Simulation summary

Ca₂Pd₄AgSb₃ [P4̄m2, tetragonal]
functional: r2SCAN meta-GGA
ΔE_hull: 43 meV atom⁻¹
E_coh per atom: 3.81 eV per atom
DOS at the Fermi level: 0.45 per eV per atom
bare linear specific-heat coefficient γb: 10.7 mJ/(mol K²)
mass per unit volume: 7.45 g/cm^3
DFT+SOC formation energy: -0.702 eV per atom

Ba₂Au₆GaBi [C2/m, monoclinic]
functional: r2SCAN meta-GGA
ΔE_hull: 121 meV atom⁻¹
E_coh per atom: 3.48 eV per atom
DOS at the Fermi level: 0.42 per eV per atom
bare linear specific-heat coefficient γb: 10.0 mJ/(mol K²)
mass per unit volume: 10.89 g/cm^3
DFT+SOC formation energy: -0.492 eV per atom

Sm₃WO₆(BO₃) [P6₃, hexagonal]
functional: r2SCAN meta-GGA
heat capacity at constant volume (50 K): 45 J/(mol K)
heat capacity at constant volume (100 K): 113 J/(mol K)
heat capacity at constant volume (200 K): 203 J/(mol K)
heat capacity at constant volume (298 K): 253 J/(mol K)
heat capacity at constant volume (600 K): 315 J/(mol K)
heat capacity at constant volume (1000 K): 335 J/(mol K)

PaTe₂Br₂ [C2/m, monoclinic]
functional: r²SCAN+rVV10
ΔE_hull: 3 meV atom⁻¹
E_coh per atom: 4.16 eV per atom
DOS at the Fermi level: 0.39 per eV per atom
bare linear specific-heat coefficient γb: 4.55 mJ/(mol K²)
mass per unit volume: 6.58 g/cm^3
DFT+SOC formation energy: -1.200 eV per atom

ScTa₂O₆ [P321, trigonal]
functional: r2SCAN meta-GGA
ΔE_hull: 101 meV atom⁻¹
E_coh per atom: 7.29 eV per atom
DOS at the Fermi level: 0.33 per eV per atom
bare linear specific-heat coefficient γb: 7.02 mJ/(mol K²)
mass per unit volume: 8.05 g/cm^3
DFT+SOC formation energy: -3.183 eV per atom

Ni₂Co₃Ga [Cmmm, orthorhombic]
functional: PBEsol+DMFT
electronic heat capacity coefficient: 85.32 mJ/(mol K²)

Sc₃Fe₂Ga₆ [Pnma, orthorhombic]
functional: r2SCAN meta-GGA
ΔE_hull: 31 meV atom⁻¹
E_coh per atom: 3.98 eV per atom
DOS at the Fermi level: 0.45 per eV per atom
bare linear specific-heat coefficient γb: 11.6 mJ/(mol K²)
mass per unit volume: 6.21 g/cm^3

Au₆InSn [P4/mmm, tetragonal]
functional: r2SCAN meta-GGA
ΔE_hull: 69 meV atom⁻¹
E_coh per atom: 3.31 eV per atom
DOS at the Fermi level: 0.29 per eV per atom
bare linear specific-heat coefficient γb: 5.44 mJ/(mol K²)
mass per unit volume: 15.72 g/cm^3
DFT+SOC formation energy: -0.034 eV per atom

Sc₂PS [P4/mmm, tetragonal]
functional: DFT-LDA
mean linear expansion coefficient α at 300 K: 9.870 ppm/K
average Grüneisen parameter at 300 K: 1.590
CP(T = 300 K): 89.80 J/(mol K)
entropy at 298.15 K: 92.40 J/(mol K)

Al3NbW2Ag2 [Pmm2], at 3 GPa
functional: PBEsol+DMFT
electronic heat capacity coefficient: 7.920 mJ/(mol K²)

Y₅Pt₆ [Cmmm, orthorhombic]
functional: r2SCAN meta-GGA
ΔE_hull: 48 meV atom⁻¹
E_coh per atom: 6.24 eV per atom
DOS at the Fermi level: 0.57 per eV per atom
bare linear specific-heat coefficient γb: 14.9 mJ/(mol K²)
mass per unit volume: 11.13 g/cm^3
DFT+SOC formation energy: -1.232 eV per atom

YTh2P3 [Immm]
functional: r2SCAN meta-GGA
ΔE_hull: 11 meV atom⁻¹
E_coh per atom: 6.14 eV per atom
DOS at the Fermi level: 0.44 per eV per atom
bare linear specific-heat coefficient γb: 6.24 mJ/(mol K²)
mass per unit volume: 7.28 g/cm^3
DFT+SOC formation energy: -1.780 eV per atom

Zr3PdNi3As4 [Pm]
functional: PBEsol+DMFT
electronic heat capacity coefficient: 4.90 mJ/(mol K²)

Ti₂NiAl₃ [P6₃/mmc, hexagonal]
functional: r2SCAN meta-GGA
ΔE_hull: 0.0 meV atom⁻¹
E_coh per atom: 4.68 eV per atom
DOS at the Fermi level: 0.55 per eV per atom
bare linear specific-heat coefficient γb: 7.80 mJ/(mol K²)
mass per unit volume: 4.40 g/cm^3

Sc₄Pd₂Cu₃ [C2/m, monoclinic]
functional: r2SCAN meta-GGA
ΔE_hull: 86 meV atom⁻¹
E_coh per atom: 4.46 eV per atom
DOS at the Fermi level: 0.55 per eV per atom
bare linear specific-heat coefficient γb: 11.70 mJ/(mol K²)
mass per unit volume: 6.40 g/cm^3

Pt₂Ge₃ [P6₃/mmc, hexagonal]
functional: PET-MAD, harmonic, on a structure that the potential relaxed and DFT didn't
edge ratio ν_high/ν_low of the lowest-lying vibrational band gap predicted by an ML potential (1 for a gapless spectrum): 1
zero-point vibrational energy (ZPVE) from a machine-learning interatomic potential: 24.7 meV atom⁻¹
MLIP vibrational entropy S_vib at 298 K: 200.5 J/(mol K)